Simulation summary

## Y2FeGe2 (space group C2/m)
r2SCAN meta-GGA results
g(E_F): 0.48 per eV per atom

## Ti2WCr2Mo (space group C2/m)
RPA@r²SCAN results
formation enthalpy: -0.01 eV atom⁻¹

## BaPt4Ga4 (space group P42/nmc)
r2SCAN meta-GGA results
⟨V_Bader⟩(Ba): 24.3 Å³
⟨V_Bader⟩(Pt): 23.5 Å³
⟨V_Bader⟩(Ga): 13.7 Å³

## MgZnS2 (space group R3m), -3% biaxial strain in the (0001) plane
r2SCAN meta-GGA results
strain along the (0001) plane normal: 2.106 %

## Ag2InF5 (space group Cmcm)
r²SCAN shifted to the HSE06 gap results
real part of the refractive index for E ∥ a at 589 nm: 1.56
refractive index along the b axis at 589 nm: 1.57
c-axis refractive index at 589 nm: 1.62

## Zr2FeNiIr2Al2 (space group P-4m2)
r2SCAN meta-GGA results
principal component of the electric field gradient at the zirconium site: 0.68 ×10²¹ V/m²
electric field gradient asymmetry η at the zirconium nucleus: 0.70
unsigned quadrupole coupling constant (QCC) of Zr: 2.88 MHz
highest Zr NQR frequency: 0.802 MHz
principal component of the electric field gradient at the iron site: 0.22 ×10²¹ V/m²
electric field gradient asymmetry η at the iron nucleus: 0.00

## Sn3Si4C3 (space group R3m)
SCAN+rVV10 results
calculated band gap: 0.00 eV

## Zn3InGaO6 (space group R3m)
r²SCAN + SOC results
thermoelectric power of the undoped crystal at 900 K: -732 uV/K